Simulation summary

With DFT-r2SCAN, we obtain for monoclinic RbSnF5 in C2/c an electron effective mass of 0.82 m_e.

With DFT-r2SCAN, we obtain for orthorhombic InAl2P2Sb in Imm2 an electron effective mass of 0.18 m_e.

Calculations on monoclinic KBeSbSe3 in P21/m with r2SCAN+rVV10 yield an electron effective mass of 0.80 m_e.

Calculations on monoclinic LaYO4 in Cm with DFT-PBEsol yield an electron effective mass of 1.23 m_e.

With DFT (LDA), we obtain for monoclinic Cu2HgSiSSe3 in Cm (remark: doubtful: the gap is so narrow that the bands may be inverted) an electron effective mass of 0.06 m_e.

Calculations on orthorhombic ordered HfSn0.5Ge0.5O4 in C222 with r2SCAN+D3(BJ) yield an electron effective mass of 0.46 m_e.

Calculations on HgGa2SeS3 in P1 with DFT-r2SCAN yield an electron effective mass of 0.21 m_e.

With DFT-r2SCAN, we obtain for cubic Sr2ZrSnO6 in Fm-3m an electron effective mass of 0.40 m_e.